Simulation summary

According to PW91, beta-brass (CuZn) in Pm-3m has a unit-cell volume of 25.34 Å³ and a number of formula units Z of 1.
At the PET-OMAD-S (machine-learned potential) level, In5AlN5As in No. 156 shows a unit-cell volume of 194.8 Å³ and a number of formula units Z of 1.
According to EAM (force field), W3Co in No. 223 has a unit-cell volume (8 atoms) of 125.1 Å³.
At the PBEsol level, Zn4Hg3Se3Te4 in R3m shows a unit-cell volume (hexagonal axes) of 1187 Å³, a number of formula units Z of 3 and a volume per atom of 28.27 Å³.
At the PET-OMAD-S (machine-learned potential) level, ordered Sn0.5Ge0.25Si0.25 in No. 115 shows a unit-cell volume of 110.8 Å³, a number of atoms in the cell of 4 and a volume per atom of 27.70 Å³.
According to AM05, Zr2SeS in Imma has a unit-cell volume (16 atoms) of 299.4 Å³ and a volume per atom of 18.71 Å³.
According to PET-OMAD-S (machine-learned potential), Sc8P4SeS3 in Fmm2 has a unit-cell volume of 1147 Å³, a number of formula units Z of 4 and a volume per atom of 17.92 Å³.
At the GAM level, Zr2AgIn in No. 47 shows a unit-cell volume (4 atoms) of 86.80 Å³.
According to rev-vdW-DF2, rhenium trichloride in No. 166 has a unit-cell volume (hexagonal axes) of 1850 Å³ and a number of formula units Z of 18.
At the PBE level, LiPd in No. 187 shows a unit-cell volume (2 atoms) of 28.41 Å³.
According to PBEsol, Hf8Ga2SiGe in No. 89 has a unit-cell volume of 225.7 Å³, a number of formula units Z of 1 and a volume per atom of 18.80 Å³.
At the r2SCAN level, Cd2OS in No. 8 shows a unit-cell volume (16 atoms) of 321.6 Å³.
At the PET-OMat-S (machine-learned potential) level, Ba2BiVO6 in P4/mmm shows a unit-cell volume (10 atoms) of 153.7 Å³.
According to LDA, ordered GeS0.5Te0.5 in No. 26 has a unit-cell volume (8 atoms) of 185.3 Å³ and a volume per atom of 23.16 Å³.
At the PBEsol level, PdSe in P63/mmc shows a unit-cell volume (4 atoms) of 71.33 Å³.
At the r2SCAN level, Mn3Ge in No. 221 (remark: doubtful) shows a unit-cell volume (4 atoms) of 54.03 Å³ and a volume per atom of 13.51 Å³.
At the r2SCAN level, Cr2NiBe2 in No. 139 shows a unit-cell volume of 107.7 Å³ and a number of formula units Z of 2.
According to r2SCAN, lanthanum dioxymonocyanamide in No. 64 has a unit-cell volume of 414.4 Å³ and a number of atoms in the cell of 28.
According to r2SCAN, pyrochlore aluminum fluoride has a unit-cell volume (Z = 16) of 894.1 Å³ and a volume per atom of 13.97 Å³.
At the PBE+D3(BJ) level, GeAsSbSe4 in No. 160 shows a unit-cell volume (hexagonal axes, 21 atoms) of 475.9 Å³.
At the vdW-DF level, NiCoO2 in R-3m shows a unit-cell volume (hexagonal axes) of 122.8 Å³ and a number of atoms in the cell of 12.
According to HSE06, Ni3Al2Bi in No. 187 has a unit-cell volume of 92.90 Å³ and a number of formula units Z of 1.
At the r2SCAN level, ZnMnO2 in No. 156 shows a unit-cell volume of 49.48 Å³, a number of formula units Z of 1 and a volume per atom of 12.37 Å³.
According to r2SCAN, TiVC2 in No. 123 has a unit-cell volume of 38.14 Å³ and a number of formula units Z of 1.
According to PBEsol, ordered In0.5Sc0.5N in No. 115 has a unit-cell volume of 59.28 Å³ and a number of atoms in the cell of 4.
At the PBEsol level, WCo2Al3 in No. 123 shows a unit-cell volume of 75.30 Å³, a number of formula units Z of 1 and a volume per atom of 12.55 Å³.
At the r2SCAN+rVV10 level, Sc7As2Te2 in Imm2 shows a unit-cell volume (Z = 2) of 481.1 Å³ and a volume per atom of 21.87 Å³.
At the r2SCAN level, double perovskite Sr2InOsO6 shows a unit-cell volume (Z = 2) of 262.8 Å³.
According to PET-OMat-S (machine-learned potential), ScYN2 in P4/mmm has a unit-cell volume of 52.93 Å³ and a number of atoms in the cell of 4.
According to r2SCAN+D4, Sb6O5Cl8 in No. 1 has a unit-cell volume of 455.4 Å³, a number of formula units Z of 1 and a volume per atom of 23.97 Å³.
At the PBEsol level, K2S2O7 in P1 shows a unit-cell volume (Z = 1) of 183.0 Å³.
At the PBE+D3(BJ) level, PbBi4Te7 in P-3m1 shows a unit-cell volume (Z = 1) of 404.1 Å³ and a volume per atom of 33.67 Å³.